First-principles data

CsAuClF2 in I4/mmm, no. 139 by r2SCAN+rVV10 => net magnetic moment 0.00 μB per formula unit
NaTlReBr6 in P-31c by r2SCAN+rVV10 => net magnetic moment 0.00 μB per formula unit
Zr2Co3NiSi4 in P-4m2, no. 115 by PBEsol+SOC (remark: another spin order may be lower) => net magnetic moment 0.59 μB per formula unit
MnCr2WO8 in Immm, no. 71 by r2SCAN+U => net magnetic moment 0.00 μB per formula unit
Cd3Se2S in Cc, no. 9 by vdW-DF-cx => net magnetic moment 0.00 μB per formula unit
Co4Be11Si3 in P3m1, no. 156 by DFT-r2SCAN => net magnetic moment 1.53 μB per formula unit
Sr4GeS5 in P21/m, no. 11 by r2SCAN+rVV10 => net magnetic moment 0.00 μB per formula unit
Mn3PtNi4 in I4/mmm by vdW-DF2 (remark: another spin order may be lower) => net magnetic moment 5.47 μB per formula unit
RbInTe2 in I4/mcm by DFT-HSE06 => net magnetic moment 0.00 μB per formula unit
ZnRh2O5 in Pmn21 by DFT-r2SCAN (remark: the magnetic order is undecided) => net magnetic moment 0.33 μB per formula unit
NiNb2O6 in C2/m, no. 12 by PBEsol+SOC (remark: other calculations of this phase find no net moment) => net magnetic moment 2.00 μB per formula unit
SrRh2O6 in P-31m by DFT-PBEsol => net magnetic moment 0.41 μB per formula unit
ScPt in Cmcm, no. 63 by DFT-r2SCAN => net magnetic moment 0.00 μB per formula unit
Nb3Si2Se6F6 in P321, no. 150 by optB86b-vdW => net magnetic moment 0.00 μB per formula unit
SrCo2NiF8 in P2/m, no. 10 by SOGGA (remark: not the ground state) => net magnetic moment 8.00 μB per formula unit
Cs2MoOF5 in I4mm, no. 107 by rMGGAC (remark: another spin order may be lower) => net magnetic moment 1.00 μB per formula unit
Mn5FeCo4 in P4/mmm, no. 123 by DFT-PBEsol => net magnetic moment 18.93 μB per formula unit
Cu2BeSnS4 in I-42m by DFT-r2SCAN => net magnetic moment 0.00 μB per formula unit
perovskite EuRhO3 by DFT-r2SCAN => net magnetic moment 6.0 μB per formula unit
TlInSiSe4 in I-4, no. 82 by r2SCAN+rVV10 => net magnetic moment 0.00 μB per formula unit
MnTe2 in P-3m1 by DFT (LDA) => net magnetic moment 2.20 μB per formula unit
RbUO3Br in P21/m, no. 11 by r2SCAN+rVV10 => net magnetic moment 0.00 μB per formula unit
Ni3S4 in Fd-3m, no. 227 by r2SCANh => net magnetic moment 0.00 μB per formula unit
HfMoSn2Se8 in C2/m, no. 12 by optB88-vdW (remark: another spin order may be lower) => net magnetic moment 1.31 μB per formula unit
MgGa2Se2S2 in C2, no. 5 by DFT-r2SCAN => net magnetic moment 0.00 μB per formula unit
cubic BaF2 in Fm-3m, no. 225 by DFT-r2SCAN => net magnetic moment 0.00 μB per formula unit
Nd3TmO6 in P3m1 by DFT-r2SCAN (remark: 4f moments left out) => net magnetic moment 0.00 μB per formula unit
CdInIO6 in P42nm by HSE06+D3 => net magnetic moment 0.00 μB per formula unit
Cs2Co3N2S in P6/mmm, no. 191 by revPBE (remark: another spin order may be lower) => net magnetic moment 6.44 μB per formula unit
β-Ti3Au in Pm-3n by revTPSS => net magnetic moment 0.00 μB per formula unit
alpha-USi2 by B3LYP => net magnetic moment 2.5 μB per formula unit
KVBr3 in Pnma by DFT-r2SCAN => net magnetic moment 0.00 μB per formula unit